First-principles data

| compound | space group | method | largest atomic moment [μB] | magnetisation [T] | lead of parallel spins over the best other order [meV per magnetic atom] |
|---|---|---|---|---|---|
| Ag1 F6 Fe1 Ni1 | P4/nmm | r²SCAN+U | 4.03 | 0.00 | -114 |